DFT results

L12 VRh3, -1.5% uniaxial strain along [111] | HSE12 | lowest zone-center optical phonon frequency (negative if imaginary) 120.5 cm⁻¹
ZnAgGaSe2S in No. 1 | PET-OMat-S (machine-learned potential) | lowest zone-center optical phonon frequency (negative if imaginary) 37.37 cm⁻¹
ZrNiAgAl in No. 164 | PET-OMat-S (machine-learned potential) | lowest zone-center optical phonon frequency (negative if imaginary) 87.10 cm⁻¹
Ta3NbMo2 in P4/mmm | MACE-MPA-0 (machine-learned potential) | lowest zone-center optical phonon frequency (negative if imaginary) 65.10 cm⁻¹